Au2Zr6Ti3N8 (space group P63/mmc, No. 194) by r²SCAN -> formation energy -1.6 eV/atom
Cd(NH3)2B6O10N2H6 (space group Fdd2, No. 43) by r2SCAN+rVV10 -> formation energy -1.5 eV/atom
Ac2Mn2S5 (space group C2/m) by r²SCAN -> net magnetic moment 0.0 μB/atom
Zn4MnTe5 (space group Cm, No. 8), (11-4) surface plane, Zn4MnTe5-terminated, with Zn4MnTe5 beneath, from the bulk band edges by HSE06 -> surface electron affinity 3.3 eV
Ca2NiZn (space group P21/m, No. 11) by r²SCAN (remark: metallic, and in good metals electrons carry most of the heat) -> bulk over shear modulus 2.09, longitudinal sound speed 4.23 km/s, transverse sound speed 2.29 km/s, mean sound speed 2.55 km/s, Debye temperature 264 K, minimum lattice thermal conductivity 0.59 W/(m K)
CsCoScSe3 (space group Cmcm, No. 63), at 300 K by r2SCAN+rVV10 -> median free path (heat carriers) 12 nm, median speed (heat carriers) 1.6 km/s, median lifetime (heat carriers) 8.1 ps
Ni12AlBi3 (space group P4/mmm, No. 123) by LDA (remark: doubtful: it includes the strain energy of another functional's geometry) -> formation energy 0.0 eV/atom
Hf2TaSe2Te4 (space group P3m1) by r2SCAN+rVV10 -> density 8.070 g/cm³, mean distance to the nearest neighbour 2.780 Å, lattice constant a 3.795 Å, lattice constant c 19.90 Å, mean distance from the Ta site to its 6 nearest neighbours 2.808 Å
CuZn2AlS4 (space group I-42m, No. 121), H_i by r2SCAN with HSE06 band edges -> transition level above valence band (+1/-1) 1.67 eV, transition level below conduction band (+1/-1) 1.41 eV
Sm2SiO4Te (space group Pbcm, No. 57) by r²SCAN (remark: 4f levels left out) -> gap slope with pressure 8.3 meV/GPa, computed gap slope with log volume -0.98 eV, computed least direct gap slope with log volume -0.98 eV, hydrostatic bulk modulus 119 GPa
SrCoGe2 (space group Cmcm, No. 63) by r²SCAN -> mean Bader basin volume (Sr) 18.9 Å³, mean Bader basin volume (Co) 14.8 Å³, mean Bader basin volume (Ge) 21.9 Å³
Mn6Fe3Co2Ni (space group Cm), +1% biaxial strain in the (001) plane by PET-OMAD-S (machine-learned potential) -> energy relative to the unstrained cell 3.016 meV/atom, mean in-plane stress, positive in tension 4.717 GPa